DFT results

Calculations on orthorhombic ordered CrSeCl0.5I0.5 (Pmm2, No. 25) (+3% biaxial strain in (001), no Poisson relaxation) with GW (G0W0@r2SCAN) yield a calculated VBM–CBM gap of 1.47 eV.
With r2SCAN, we obtain for monoclinic BiGeO5Sb (Cm, No. 8) a calculated VBM–CBM gap of 2.76 eV.
Calculations on orthorhombic BiSc5(010) (Cmmm, No. 65) (thickness t = 7.0 Å) with HSE06 yield a calculated VBM–CBM gap of 0.00 eV.
With PBEsol, we obtain for orthorhombic FNbO2 (Imma, No. 74) a calculated VBM–CBM gap of 1.91 eV. When FNbO2 (ReO3 type, Pm-3m) is measured, the optical gap is 3.1 eV (diffuse reflectance).
With M11, we obtain for triclinic Br4CaCl2Li2Mg (P1, No. 1) (+2% strain along the [010] axis, no transverse cell relaxation) a calculated VBM–CBM gap of 10.55 eV.
With HSE06, we obtain for Rb3N2F9 (P321) a calculated VBM–CBM gap of 6.02 eV.
With HSE06, we obtain for FeF3 (C2/m) a calculated VBM–CBM gap of 5.13 eV.
With r2SCAN, we obtain for orthorhombic Ba7Cd2Hf4O21Zn4 (Cmmm, No. 65) a calculated VBM–CBM gap of 0.96 eV.
With PBEsol, we obtain for monoclinic Al6CuRu2 (C2/m, No. 12) (under 2.5 GPa) a calculated VBM–CBM gap of 0.00 eV.
With HSE06, we obtain for orthorhombic AsCdCoHO5 (Pnma, No. 62) a calculated VBM–CBM gap of 2.67 eV.
Calculations on tetragonal ordered AlP0.5As0.5 (P-4m2, No. 115) (under uniaxial strain of -1.2% in the [001] direction) with r2SCANh yield a calculated VBM–CBM gap of 2.05 eV.
With WC, we obtain for monoclinic As3Ga7P2Sb2 (Cm, No. 8) (under 0.5 GPa) (remark: doubtful: the gap is so narrow that the bands may be crossed or inverted) a calculated VBM–CBM gap of 0.11 eV.